trigonal CaSb2O6(10-11)/rhombohedral KTbS2(0001) by r2SCAN+rVV10 -> work of separation 0.335 J m-2, minimum atom–atom distance between film and substrate 2.69 Å, interface dipole barrier 2.39 eV
hcp Er(10-11)/cubic TiW(110) [bcc (110)] by r2SCAN+rVV10 -> work of separation 3.10 J m-2, minimum atom–atom distance between film and substrate 2.79 Å, work function difference (film minus the substrate) -1.30 eV
fcc Th(111)/cubic DyH2(111) by r2SCAN+rVV10 -> work of separation 1.91 J m-2, minimum atom–atom distance between film and substrate 2.39 Å, work function difference (film minus the substrate) 0.64 eV
cubic RhSi(110)/cubic CoAl(110) by r2SCAN+rVV10 -> work of separation 3.69 J m-2, minimum atom–atom distance between film and substrate 2.13 Å, work function difference (film minus the substrate) 0.18 eV
P63/mmc BN(0001) on P2/c LuTaO4(010) by r2SCAN+rVV10 -> work of separation 0.310 J m-2, minimum atom–atom distance between film and substrate 2.65 Å, interface dipole barrier -0.258 eV
I4/mcm TiSb2(110) on Pmc21 AlGaN2(100) [wurtzite (11-20)] by r2SCAN+rVV10 (remark: this method failed a lab check: work of separation) -> work of separation 1.68 J m-2
cubic Fe(111)/rhombohedral MgAl2Se4(0001) by r2SCAN+rVV10 (remark: this method failed a lab check: work of separation) -> work of separation 0.667 J m-2
P6/mmm YSi2(10-11) on P63/mmc Ru(10-10), fit 2 by r2SCAN+rVV10 -> work of separation 4.11 J m-2, minimum atom–atom distance between film and substrate 2.37 Å, work function difference (film minus the substrate) -0.740 eV